β-Si₃N₄ (space group P6₃/m) by LDA → cell volume V (Z = 2) 143.3 Å³, volume per atom 10.24 Å³
WO3 (space group P3) by HSEsol → cell volume V 979.2 Å³, number of atoms in the cell 72
LiTlO (space group R3̄m) by rev-vdW-DF2 → cell volume V (hexagonal axes) 282.8 Å³, number of atoms in the cell 18
NiZrP₂ (space group P4/nmm) by PET-OMat-S (machine-learned potential) → cell volume V 116.2 Å³, number of formula units Z 2